DFT results

PdNb2Se6 (C2/m) by r²SCAN+rVV10 -> min. optical phonon freq. at Γ (imag. as negative) 63.17 cm⁻¹
Ba2OTe (P4/nmm) by r²SCAN+rVV10 -> electron mass m* in the basal (ab) plane 0.30 m_0, electron effective mass along [001] 0.99 m_0
K2CuF5 (P4/mmm) by DFT-r2SCAN -> electron effective mass 2.90 m_0
SrSb4Se4 (P-3m1) by vdW-DF-cx -> density 5.80 g/cm^3, E_hull (compound itself excluded from the hull) 53 meV/atom, DOS at EF 0.03 per eV per atom
SrPd3In2 (P6/mmm) by DFT-r2SCAN -> Im ε_inter at ħω = 3 eV 6.4, Im ε_inter at ħω = 5 eV 4.5
trigonal Ba5Nb4O15(0001)/rhombohedral LiCoO2(0001) interface by r²SCAN+rVV10 -> ideal work of separation 2.06 J/m^2, closest atomic contact across the interface 1.94 Å, interface dipole -0.58 eV
Na2CuV2O4F6·2H2O (P21/c) by DFT-r2SCAN -> mean atomic volume 10.3 Å³ per atom
SrNi3P3 (Pm-3n) by DFT-r2SCAN -> unscreened Drude ħω_p 4.28 eV, lowest plasmon excitation energy 3.34 eV, width of the transparency window above the plasmon 0.00 eV, localised surface plasmon Q factor (−ε1/ε2) for 633 nm light 1.4, solar-weighted absorptance of an optically thick sample 32 %, visible light transmittance of a 10 nm film 39 %
La2Au5Al8Si2 (Cmmm) by DFT-r2SCAN -> reflectance at a wavelength of 450 nm 42 %, reflectance at a wavelength of 550 nm 41 %, reflectance at a wavelength of 633 nm 49 %, reflectance at a wavelength of 650 nm 52 %
Rb2TlMoBr6 (Pmmn) by r²SCAN+U+rVV10 -> principal component of the electric field gradient at the molybdenum site -0.024 ×10²¹ V/m², Mo quadrupolar asymmetry parameter ηQ 0.70, size of the Mo NMR quadrupolar coupling CQ 0.013 MHz, highest pure quadrupole resonance frequency of molybdenum 0.004 MHz
Rh5SnSi (P4/mmm) by DFT-r2SCAN -> hyperbolic spectral bandwidth Δ(ħω) 0.00 eV, average interband contribution to Im(ε) in the 800–2500 nm range 54
MnCoNiSb (F-43m) by DFT-r2SCAN -> density of states at the Fermi level with spin-orbit coupling 0.59 per eV per atom
Y3Sc3AsSe5 (Cm) by PET-MAD-S 1.6 (machine-learned potential) -> bulk modulus 76 GPa
Sb2Te2Se (R3m) by r²SCAN + spin-orbit coupling (remark: The undoped crystal's own electrons and holes change the coefficient by 10 μV/K or more up to 10¹⁸ per cm³ at 300 K, up to 10¹⁹ at 600 K and up to 10²⁰ at 900 K, and the second set's often at heavier doping and lower temperature too. Those values hang on the gap, and on giving electrons and holes the same relaxation time. r2SCAN usually makes a gap too narrow. HSE06 gives these bands a gap of 0.28 eV) -> intrinsic Seebeck coefficient along the c axis at 600 K 176 uV/K, intrinsic Seebeck coefficient along the c axis at 900 K 129 uV/K
orthorhombic TaNi3(010)/cubic MnO(100) interface by r²SCAN+rVV10 (remark: this method failed a lab check: work of separation) -> ideal work of separation 2.97 J/m^2
Ba4Nb2TeO12 (R3m) by DFT-r2SCAN -> electron effective mass 1.70 m_0